Calculated properties

Zr6Co2N in C2/m | r²SCAN, harmonic | min ω<sub>opt</sub>(Γ) (r2SCAN, < 0 if imaginary): 83 cm^-1 | highest zone-centre mode frequency from r²SCAN, neglecting LO–TO splitting: 488 cm^-1 | lowest cell-doubling phonon frequency (r2SCAN, negative if imaginary): 35 cm^-1 | largest-magnitude imaginary frequency in the r2SCAN phonon spectrum (shown as negative, 0 if none): 0 cm^-1 | max. phonon freq. (r2SCAN): 494 cm^-1 | average phonon frequency (r2SCAN): 189 cm^-1
orthorhombic Y<sub>3</sub>RhO in Pnma | r²SCAN, harmonic | min ω<sub>opt</sub>(Γ) (r2SCAN, < 0 if imaginary): 47 cm^-1 | highest zone-centre mode frequency from r²SCAN, neglecting LO–TO splitting: 346 cm^-1 | lowest cell-doubling phonon frequency (r2SCAN, negative if imaginary): 37 cm^-1 | largest-magnitude imaginary frequency in the r2SCAN phonon spectrum (shown as negative, 0 if none): 0 cm^-1 | max. phonon freq. (r2SCAN): 346 cm^-1 | average phonon frequency (r2SCAN): 164 cm^-1
orthorhombic SeO<sub>2</sub> (selenious anhydride) in Cccm | r²SCAN+rVV10, harmonic | min ω<sub>opt</sub>(Γ) (r2SCAN, < 0 if imaginary): 17 cm^-1 | highest zone-centre mode frequency from r²SCAN, neglecting LO–TO splitting: 960 cm^-1 | lowest cell-doubling phonon frequency (r2SCAN, negative if imaginary): 4 cm^-1 | max. phonon freq. (r2SCAN): 961 cm^-1
Ru2GeP in P21/m | r²SCAN, harmonic | min ω<sub>opt</sub>(Γ) (r2SCAN, < 0 if imaginary): 99 cm^-1 | highest zone-centre mode frequency from r²SCAN, neglecting LO–TO splitting: 414 cm^-1 | lowest cell-doubling phonon frequency (r2SCAN, negative if imaginary): 57 cm^-1 | largest-magnitude imaginary frequency in the r2SCAN phonon spectrum (shown as negative, 0 if none): 0 cm^-1 | max. phonon freq. (r2SCAN): 432 cm^-1 | average phonon frequency (r2SCAN): 228 cm^-1